DFT results

DFT-r2SCAN run on CsAgSe4 (space group P212121) finished: band edge's slope at 300 K (valence edge at a fixed lattice) = 0.32 meV/K, band edge's zero point shift (valence edge at a fixed lattice) = 33 meV, band edge's shift at 300 K (valence edge at a fixed lattice) = 112 meV